Calculated properties

Compound; Symmetry; Method; Result
Ge9Si2C; P3m1, #156; GGA-PBEsol; "cell volume V 247.0 Å³; number of atoms in the cell 12; volume per atom 20.58 Å³"
Hf2CaTeO8; Cmmm, #65; r²SCAN; "cell volume V 303.4 Å³; number of formula units Z 2; volume per atom 12.64 Å³"
W2Zr2C3; C2/m, #12; PBE0; "unit cell volume 181.4 Å³; number of atoms in the cell 14; volume per atom 12.96 Å³"
Zn6Pd4La; P-6m2, #187; r²SCAN; "conventional cell volume (11 atoms) 185.2 Å³; volume per atom 16.84 Å³"
PbCa2NP; P4/mmm; SevenNet-l3i5 (machine-learned potential); "cell volume 110.0 Å³; number of atoms in the cell 5"
Si2ON2; Cmc21; revPBE+D3; volume of the unit cell (Z = 4) 234.6 Å³
GaScTe3; Cmc2_1, #36; r2SCAN+rVV10; "unit-cell volume (Z = 4) 622.6 Å³; volume per atom 31.13 Å³"
Co5Rh2; R-3m, #166; GGA-PBEsol; "unit cell volume (hexagonal axes) 243.1 Å³; number of atoms in the cell 21"
In3PAs2; Imm2; GGA-PBE; "volume of the unit cell 342.4 Å³; number of formula units Z 2"
vacancy-ordered double perovskite Cs2TeBr6; Fm-3m, #225; r2SCANh; volume of the unit cell (Z = 4) 1352 Å³
TiInO3; Pm-3m, #221; GGA-PBEsol; "unit cell volume 57.95 Å³; number of atoms in the cell 5"
Mo2N; Fd-3m, #227; r²SCAN; unit cell volume (Z = 16) 575.0 Å³